DFT results

At the HSE06 level, a native Hg interstitial in triclinic Hg$_2$P$_2$O$_7$·2H$_2$O [No. 2] (remark: further charges may be stable) shows a transition level above valence band (+2/0) of 2.10 eV and a transition level below conduction band (+2/0) of 1.67 eV.
According to r²SCAN, rhombohedral LaOF [R-3m] has an electron effective mass of 1.90 electron masses.
According to r²SCAN, hexagonal Ti$_3$PdC$_2$ [No. 194] has a unscreened plasma energy of free electrons of 3.57 eV, a least unscreened plasma energy over polarisations of 3.27 eV, a lowest plasmon of 11.39 eV, a sunlight absorbed by an opaque piece of 46 %, a daylight through a 10 nm film of 25 % and a width of hyperbolic range of 0.00 eV.
According to r²SCAN, orthorhombic HfRuGe$_2$ [No. 55] has a calculated band gap of 0.00 eV.